Simulation summary

Compound  Space group  System  Theory  Remark  Result
In2SnTe  I-42d  holes  HSE06+SOC  -  thermopower at 900 K for a doping level of 1e+18 cm⁻³ -87 μV/K; thermopower at 900 K for a doping level of 1e+19 cm⁻³ 187 μV/K; thermopower at 900 K for a doping level of 1e+20 cm⁻³ 222 μV/K; thermopower at 900 K for a doping level of 1e+21 cm⁻³ 89 μV/K
MnRh5  Cmmm  -  PBEsol+DMFT  -  largest paramagnetic-state d-shell local moment at long times 3.024 Bohr magnetons; largest instantaneous d-electron local moment 3.386 Bohr magnetons
Sr3As4  Fdd2  -  r²SCAN and r²SCAN+rVV10  signs depend on the cell's orientation  Pockels coefficient r33 -3.25 pm/V; Pockels coefficient r42 -3.11 pm/V; Pockels coefficient r51 -3.00 pm/V; Pockels coefficient r23 -1.84 pm/V; Pockels coefficient r13 -1.64 pm/V
Sc3Ti5N8  R-3m  -  MACE-MPA-0 (machine-learned potential)  -  polycrystalline shear modulus in the Voigt-Reuss-Hill approximation 167.9 GPa; Hill Young's modulus EH 408.6 GPa; elastic stiffness coefficient c11 456.2 GPa; elastic stiffness coefficient c12 123.1 GPa; elastic stiffness coefficient c13 133.8 GPa; elastic stiffness coefficient c33 467.9 GPa
Al6N2P3As  P3m1  pressure: 2 GPa  GAM  -  mean atomic volume 17.1 Å³/atom
Y4GaTe3  I-43m  -  r2SCAN meta-GGA  -  incompressibility 59 GPa
Ca4BiO(PO4)3  P21/m  -  HSE06 hybrid DFT  -  computed direct gap Eg^dir 5.55 eV; computed band-gap energy (incl. SOC) 4.71 eV; computed smallest same-k valence-to-conduction gap with SOC 4.71 eV
MoHgInF6  P312  using the MoZnInF6 cell parameters  HSE06 hybrid DFT  -  net magnetization 0.33 μ_B/atom